Within HSE06+SOC, the GaN/Ga₀.₇₅Al₀.₂₅N heterojunction grown on GaN(101̄0) (remark: this method failed a lab check: barrier for holes) is found to have a hole barrier from the first layer into the second of 0.155 eV.
Within r²SCAN, the (103) surface of Zn2SnON2 (I-4m2) (remark: may be polar) is found to have a surface energy of 1.8 J/m².
C₂₀H₃₂O₆ (C2, No. 5) was studied in r²SCAN+rVV10, where its density equals 1.26 g/cm³.
Within r²SCAN+rVV10, the 193Ir Mössbauer spectrum of RbTl2IrBr6 (Pmmn) is found to have an isomer shift against Ir metal (Ir) of -1.96 mm/s.
The Mössbauer hyperfine parameters of 99Ru in FeRuTa₆ (I4/mmm, No. 139) was studied in r²SCAN, where its isomer shift against Ru metal (Ru) equals 0.17 mm/s, its quadrupole coupling (Ru) equals -0.57 mm/s, its field gradient Vzz (Ru) equals -7.33 ×10²¹ V/m² and its field gradient's asymmetry (Ru) equals 0.00.
Interstitial Ga in Bi3Ga5O12 (Ia-3d) was studied in r²SCAN with HSE06 band edges (remark: further charges may be stable), where its transition level above valence band (+3/+1) equals 2.92 eV and its transition level below conduction band (+3/+1) equals 1.49 eV.
Within r²SCAN, FN₃Sr (P2₁/m, No. 11) is found to have a shear modulus of 20.7 GPa, a Young's modulus of 52.3 GPa, a Poisson ratio of 0.26, a density of 3.42 g/cm³, a hydrostatic bulk modulus of 30.4 GPa and a universal anisotropy index of 2.6.
Within r²SCAN+rVV10, Cl₃KNaRb (P2₁/m, No. 11) is found to have a mean electron effective mass of 0.45 electron masses.
Within r²SCAN, Mg₂O₈Zr₃ (C2/m, No. 12) is found to have a computed band gap of 4.4 eV.
Within HSE, a neutral antimony-on-aluminum antisite (next to 1 As and 3 Sb) in Al₃As₂InSb₂ (R3m, No. 160) (32 atoms per supercell, pure elements as reference) (remark: doubtful: it includes the strain energy of another functional's geometry) is found to have a formation energy of 2.6 eV.
the interface between Bi(0001) and Mg-ended KMgF₃(001) was studied in r²SCAN+rVV10 (remark: this method failed a lab check: a work of adhesion's change between two substrates), where its work of separation equals 0.23 J/m², its work of adhesion (at most twice the metal's surface energy) equals 0.23 J/m² and its contact angle equals 104 degrees.
A random solid solution of Cu₂ZnSi₀.₃₇₅Ge₀.₆₂₅S₄ (Pmn2₁, No. 31) was studied in r²SCAN, where its volume equals 18 Å³ per atom.
Within r²SCAN, Co₂HfZr (Cmcm, No. 63) is found to have a mean Bader basin volume (Hf) of 14.4 Å³, a mean Bader basin volume (Zr) of 14.1 Å³ and a mean Bader basin volume (Co) of 18.2 Å³.
A (001) slab of Mg₄SeTe₃ (P4̄m2, No. 115) (terminated by a half-occupied layer of Mg, with Se beneath, from the bulk band edges) was studied in HSE, where its surface ionization energy equals 7.6 eV.
AlB2-type YB2 (P6/mmm) was studied in HSE, where its formation energy equals -0.6 eV per atom.
AsMnO₆Pt (C2/c, No. 15) (calculated at 600 K) was studied in r²SCAN+U, where its median speed (heat carriers along the best direction) equals 2.8 km/s and its median lifetime (heat carriers along the best direction) equals 5.5 ps.